First-principles data

| Formula | Space group | Case | Theory | Remark | Thermoelectric power (TEP) at 300 K with doping of 1e+18 per cubic centimetre [μV K⁻¹] | Thermoelectric power (TEP) at 300 K with doping of 1e+19 per cubic centimetre [μV K⁻¹] | Thermoelectric power (TEP) at 300 K with doping of 1e+20 per cubic centimetre [μV K⁻¹] | Thermoelectric power (TEP) at 300 K with doping of 1e+21 per cubic centimetre [μV K⁻¹] |
|---|---|---|---|---|---|---|---|---|
| α-CaAlF5 | C2/c | holes | r2SCAN with spin–orbit coupling | The holes are so heavy that they may hop rather than move in bands, which the calculation assumes | 767 | 569 | 373 | 190 |